According to r2SCAN, BaLa2RuO7 [P21/c] (remark: without LO-TO splitting) has a highest zone-center phonon of 698 cm-1.
According to r²SCAN+rVV10, YAuSe2 [Pmn21] (remark: without LO-TO splitting) has a highest zone-center phonon of 236 cm-1.
According to BEEF-vdW, cubic antiperovskite Ca3GeO (-0.75% uniaxial strain along [001]) (remark: without LO-TO splitting) has a highest zone-center phonon of 336 cm-1.
According to HISS, BiZnCsF6 [P312, #149] (remark: without LO-TO splitting) has a highest zone-center phonon of 450 cm-1.
According to r²SCAN+U, Ni3Nd4O8 [I4/mmm, #139] (remark: without LO-TO splitting) has a highest zone-center phonon of 558 cm-1.
At the SG4 level, CoZr3Hf3Sb2 [P-62m, #189] (remark: without LO-TO splitting) shows a highest zone-center phonon of 214 cm-1.
According to rVV10, GaSb5Te9 [P3m1, #156] (remark: without LO-TO splitting) has a highest zone-center phonon of 160 cm-1.
At the HSE06 level, HgCa2NAs [P4/mmm, #123] (remark: without LO-TO splitting) shows a highest zone-center phonon of 545 cm-1.
According to r2SCAN, Ga2TiO5 [C2/c] (remark: without LO-TO splitting) has a highest zone-center phonon of 769 cm-1.
According to PET-OMat-S (machine-learned potential), HgSrBaSb2 [Cmc21, #36] (remark: without LO-TO splitting) has a highest zone-center phonon of 139 cm-1.
At the PET-OMAD-S+D3(BJ) (machine-learned potential) level, AlRhTiMg [F-43m, #216] (remark: without LO-TO splitting) shows a highest zone-center phonon of 376 cm-1.
At the HSE06 level, NbIr2Al5 [I4/mmm] (remark: without LO-TO splitting) shows a highest zone-center phonon of 395 cm-1.
According to EAM (force field), Cu7Pt5 [Cmmm, #65] (remark: without LO-TO splitting) has a highest zone-center phonon of 253 cm-1.
At the SevenNet-0 (machine-learned potential) level, PdPt2Ni8 [C2/m] (remark: without LO-TO splitting) shows a highest zone-center phonon of 244 cm-1.
At the r2SCAN level, WSiO4 [I41md, #109] (on the lattice of RuWO4) (remark: without LO-TO splitting) shows a highest zone-center phonon of 689 cm-1.
At the r2SCAN level, GdYIr3Ga [R3m] (at 8 GPa) (remark: without LO-TO splitting) shows a highest zone-center phonon of 295 cm-1.